## Au$_{2}$GeP$_{2}$ (space group C2/m, No. 12)
DFT-r2SCAN results
spin polarisation of the current, negative for the minority spin: 0.00 %
lowest plasma frequency of any direction: 2.59 eV
highest plasma frequency of any direction: 3.61 eV
resistivity times mean free path: 28.2 10⁻¹⁶ Ω m²
resistivity times mean free path, along the best axis: 20.1 10⁻¹⁶ Ω m²
resistivity times mean free path, along the worst axis: 38.9 10⁻¹⁶ Ω m²

## Bi$_{4}$Sc$_{5}$Te (space group I4/m, No. 87)
r²SCAN+rVV10 results
spin polarisation of the current, negative for the minority spin: 0.00 %
root-mean-square Fermi velocity: 5.67 10⁵ m/s
lowest plasma frequency of any direction: 3.00 eV
resistivity times mean free path: 31.1 10⁻¹⁶ Ω m²
resistivity times mean free path, along the best axis: 30.0 10⁻¹⁶ Ω m²
resistivity times mean free path, along the worst axis: 31.7 10⁻¹⁶ Ω m²

## ScY$_{2}$S$_{3}$ (space group P6$_{3}$/mmc, No. 194)
DFT-r2SCAN results
spin polarisation of the current, negative for the minority spin: 0.00 %
lowest plasma frequency of any direction: 3.86 eV
highest plasma frequency of any direction: 4.42 eV
resistivity times mean free path: 16.3 10⁻¹⁶ Ω m²
resistivity times mean free path, along the best axis: 13.7 10⁻¹⁶ Ω m²
resistivity times mean free path, along the worst axis: 18.0 10⁻¹⁶ Ω m²

## SnAg$_{4}$Li$_{4}$ (space group I4/mmm, No. 139)
r²SCAN+rVV10 results
spin polarisation of the current, negative for the minority spin: 0.00 %
root-mean-square Fermi velocity: 8.53 10⁵ m/s
lowest plasma frequency of any direction: 5.61 eV
resistivity times mean free path: 14.0 10⁻¹⁶ Ω m²
resistivity times mean free path, along the best axis: 12.3 10⁻¹⁶ Ω m²
resistivity times mean free path, along the worst axis: 15.1 10⁻¹⁶ Ω m²